DFT results

orthorhombic Hf2O5Ti in Pbca by r2SCAN+U => magnetic moment per atom 0.0 μB/atom
half-Heusler InLiSn by r²SCAN => magnetic moment per atom 0.0 μB/atom
rhombohedral O16Sr2Zr7 in R-3 by HSE06 => magnetic moment per atom 0.0 μB/atom
orthorhombic Mn2Pt5Sn in Pbam by r²SCAN => magnetic moment per atom 0.0 μB/atom
Bi2SeS2 in R-3m by HSE06+D3 => magnetic moment per atom 0.0 μB/atom
RbCuAm2S4 in Cmcm by r²SCAN => magnetic moment per atom 1.5 μB/atom
monoclinic AgNiO8Tc2 in C2/m by r2SCAN+U => magnetic moment per atom 0.1 μB/atom
monoclinic Ce2N6Pu3U in C2/m by r²SCAN => magnetic moment per atom 0.1 μB/atom
monoclinic Ag2CoSe6V2 in C2/m by r²SCAN => magnetic moment per atom 0.3 μB/atom
cubic Ca4CuIn12 in Im-3m by r²SCAN => magnetic moment per atom 0.0 μB/atom
tetragonal Co4Mn3Si in I4/mmm by PBEsol => magnetic moment per atom 1.6 μB/atom
rhombohedral K2LiO12Pu3 in R-3m by r²SCAN => magnetic moment per atom 0.1 μB/atom
triclinic C2Cu5S in P-1 by r²SCAN => magnetic moment per atom 0.0 μB/atom
tetragonal Mg3S4Zn in I-42m by r²SCAN => magnetic moment per atom 0.0 μB/atom
NaMoF6 in Fm-3m by r²SCAN => magnetic moment per atom 0.1 μB/atom
monoclinic Al2C in P2_1/m by r²SCAN => magnetic moment per atom 0.0 μB/atom
tetragonal F5GdSr in P4/mmm by PBEsol+SOC => magnetic moment per atom 1.0 μB/atom
cubic Al20Cr2La in Fd-3m by r²SCAN => magnetic moment per atom 0.1 μB/atom
SiS2 in P63mc by HSE06+D3 => magnetic moment per atom 0.0 μB/atom
monoclinic Mn2NbTe3 in P2_1/m by r2SCAN+rVV10 => magnetic moment per atom 0.0 μB/atom
HoNiGe3 in Cmmm by r²SCAN (remark: 4f moments left out) => magnetic moment per atom 0.0 μB/atom
orthoferrite FeO3Yb in Pnma by PBEsol => magnetic moment per atom 0.7 μB/atom; vs observed: saturation moment per atom 0.009 μB (orthoferrite, in a saturating field, weak ferromagnetic moment of canted antiferromagnet)
orthorhombic GeSr in Pnma by r²SCAN => magnetic moment per atom 0.0 μB/atom
orthorhombic Al2B2Cr3 in Cmmm by r²SCAN (remark: not the ground state) => magnetic moment per atom 0.5 μB/atom